Computed values

Within DFT-HSE06, Cd3HgS4 (#215) (remark: doubtful: it includes the strain energy of another functional's geometry) is found to have a formation energy referenced to the F-43m phases of CdS and HgS of 0.435 meV per atom.